Computed values

Formula  Symmetry  Method  Heat of formation [eV per atom]
NaAgGa2O4  I-4  r2SCAN+rVV10  -1.7